{"compound": "orthorhombic Au4 Ge1 In3", "space_group": "Pmm2, no. 25", "method": "DFT-r2SCAN", "n(Ge 4s) per atom summed over filled states": 1.8, "DOS-weighted average of E − E_F over occupied Ge 4s states [eV]": -7.86, "n(Ge 4p) per atom summed over filled states": 2.6, "DOS-weighted average of E − E_F over occupied Ge 4p states [eV]": -3.56}
{"compound": "tetragonal Sc4 Zn1 Zr1", "space_group": "P4/mmm, no. 123", "system": "(110)-oriented surface, 4.5 Å thick film", "method": "DFT-PBEsol", "electron work function [eV]": 3.30}
{"compound": "rock-salt lutetium monosulfide", "space_group": "Fm-3m, no. 225", "method": "DFT-r2SCAN", "wavenumber shift per unit pressure of the highest-lying mode [cm-1/GPa]": 4.8, "Grüneisen parameter of the highest-frequency mode": 1.90, "lowest mode gamma of vibrations at 50 cm-1 or higher": 1.9, "bulk modulus B [GPa]": 111}
{"compound": "rhombohedral Pu1 Ru2 Yb1", "space_group": "R-3m, no. 166", "method": "DFT-r2SCAN", "n(Pu 5f) per atom summed over filled states": 5.3, "DOS-weighted average of E − E_F over occupied Pu 5f states [eV]": -1.39, "n(Ru 4d) per atom summed over filled states": 7.2, "DOS-weighted average of E − E_F over occupied Ru 4d states [eV]": -2.40}
{"compound": "monoclinic O3 Pd1 Te1", "space_group": "C2/m, no. 12", "method": "r2SCAN+SOC", "SOC-induced valence-band spin splitting [meV]": 0.00, "VB spin-splitting coefficient α [eV Å]": 0.00, "conduction-band spin splitting [meV]": 0.00, "spin-splitting coefficient α_CB [eV Å]": 0.00}
{"compound": "cubic Co1 Mg1 Ru1 Sn1", "space_group": "F-43m, no. 216", "method": "DFT-r2SCAN", "n(Co 3d) per atom summed over filled states": 8.0, "DOS-weighted average of E − E_F over occupied Co 3d states [eV]": -1.68, "n(Ru 4d) per atom summed over filled states": 7.9, "DOS-weighted average of E − E_F over occupied Ru 4d states [eV]": -1.90, "n(Sn 5s) per atom summed over filled states": 1.4, "DOS-weighted average of E − E_F over occupied Sn 5s states [eV]": -8.44}
{"compound": "monoclinic Al8 Ge1 Rh2", "space_group": "C2/m, no. 12", "method": "DFT-r2SCAN", "mean atoms-in-molecules (AIM) charge on Ge [e]": -1.81}
{"compound": "tetragonal Ni4 P2 Tm1", "space_group": "P4_2/mnm, no. 136", "method": "DFT-r2SCAN", "volume [Å³ per atom]": 12.5}
{"compound": "rhodium sesquioxide(II)", "system": "(100)-oriented surface, 7.2 Å thick film", "method": "DFT-PBEsol", "surface electron affinity [eV]": 4.40}
{"compound": "tetragonal Am2 O5 Re1", "space_group": "I4/m, no. 87", "method": "r2SCAN shifted to the HSE06 gap", "calculated excess of the optical onset over the energy gap [eV]": 0.06, "threshold energy for direct absorption of 10 per micrometer [eV]": 1.92, "direct-transition absorption coefficient α(589 nm) [per μm]": 29, "photovoltaic efficiency limit of a 0.5 μm film from direct optical transitions [%]": 25.0}
{"compound": "orthorhombic scandium sesquisulfide", "space_group": "Fddd, no. 70", "system": "positive charge carriers (holes)", "method": "HSE06+SOC", "300 K Seebeck coefficient when doped to 1e+18 carriers per cubic centimeter [uV/K]": 501, "300 K Seebeck coefficient when doped to 1e+19 carriers per cubic centimeter [uV/K]": 306, "300 K Seebeck coefficient when doped to 1e+20 carriers per cubic centimeter [uV/K]": 139, "300 K Seebeck coefficient when doped to 1e+21 carriers per cubic centimeter [uV/K]": 44}
{"compound": "rhombohedral Co1 Fe5 Ni1", "space_group": "R3m, no. 160", "method": "DFT-PBEsol", "remark": "doubtful", "lattice parameter a [Å]": 2.424, "c [Å]": 41.87, "density ρ [g/cc]": 9.277, "mean NN distance [Å]": 2.420, "shortest Co–neighbor distance in the first coordination shell [Å]": 2.424, "maximum first-shell Co–neighbour separation r_max [Å]": 2.468}
{"compound": "rhombohedral Ce1 Cl6 In2 Rb1", "space_group": "R3, no. 146", "method": "r2SCAN+U", "μ_Ce [Bohr magnetons]": 0.99}
{"compound": "MgZn2-type BaMg2", "system": "Ba 3d, reference: barium, in space group 229", "method": "DFT-r2SCAN", "binding energy relative to the Fermi level [eV]": 780.02, "binding energy shift ΔE_B [eV]": -0.48, "initial-state component of the XPS chemical shift [eV]": -0.53, "final-state contribution to the CLS [eV]": 0.05}
{"compound": "Pmc21 InGaN2(010) [wurtzite (10-10)] on P63mc ZnO(10-10)", "method": "r2SCAN+rVV10", "work of separation [J m-2]": 3.22, "shortest nearest-neighbor distance across the interface [Å]": 1.97, "interface dipole [eV]": -0.41}
{"compound": "trigonal S2 Se1 Sr3", "space_group": "P-3m1, no. 164", "system": "n-type carriers", "method": "r2SCAN+SOC", "600 K Seebeck coefficient when doped to 1e+18 carriers per cubic centimeter [uV/K]": -585, "600 K Seebeck coefficient when doped to 1e+19 carriers per cubic centimeter [uV/K]": -388, "600 K Seebeck coefficient when doped to 1e+20 carriers per cubic centimeter [uV/K]": -199, "600 K Seebeck coefficient when doped to 1e+21 carriers per cubic centimeter [uV/K]": -61}
{"compound": "Ga4SbAs3", "space_group": "P-43m", "method": "DFT-r2SCAN", "shear modulus of elasticity [GPa]": 43.4, "elastic modulus (E) [GPa]": 107}
{"compound": "rhombohedral Er1 Se2 Tl1", "space_group": "R-3m, no. 166", "system": "positive charge carriers (holes)", "method": "DFT-HSE06", "maximum power factor per unit relaxation time (PF/τ) at 300 K [×10¹⁰ W/(m K² s)]": 2.5, "maximum power factor per unit relaxation time (PF/τ) at 600 K [×10¹⁰ W/(m K² s)]": 6.7, "maximum power factor per unit relaxation time (PF/τ) at 900 K [×10¹⁰ W/(m K² s)]": 12}
{"compound": "glassy Ti0.64Hf0.14Nb0.13Si0.09O2.06", "method": "r2SCAN+rVV10", "remark": "a learned potential made the glass", "density ρ [g/cc]": 4.713, "elastic modulus (E) [GPa]": 120.958, "mean cation coordination number": 5.615, "average distance between bonded atoms [Å]": 1.956, "ΔE_form [eV/atom]": -3.252}
{"compound": "monoclinic Cu2 Ge1 Ni1 O5", "space_group": "C2/m, no. 12", "method": "r2SCAN+U", "remark": "the magnetic order is undecided", "net magnetization [μB/atom]": 0.22}
{"compound": "Rb4HCl3", "space_group": "Cmmm", "method": "DFT-PBEsol", "calculated largest eigenvalue gap in the neighborhood of the Fermi level [eV]": 3.626, "calculated energy gap between occupied and unoccupied states [eV]": 3.626}
{"compound": "tetragonal As1 N1 Ru1 Th1", "space_group": "P4/nmm, no. 129", "method": "DFT-r2SCAN", "n(Th 6d) per atom summed over filled states": 1.9, "DOS-weighted average of E − E_F over occupied Th 6d states [eV]": -3.34, "n(Th 5f) per atom summed over filled states": 0.6, "DOS-weighted average of E − E_F over occupied Th 5f states [eV]": -2.17, "n(Ru 4d) per atom summed over filled states": 7.5, "DOS-weighted average of E − E_F over occupied Ru 4d states [eV]": -2.30}
{"compound": "schafarzikite-type MgSb2O4", "method": "r2SCAN+rVV10", "compression modulus [GPa]": 61}
{"compound": "monoclinic Au8 Ba1 Sn3 Sr2", "space_group": "C2/m, no. 12", "method": "DFT-r2SCAN", "volume [Å³ per atom]": 24.0}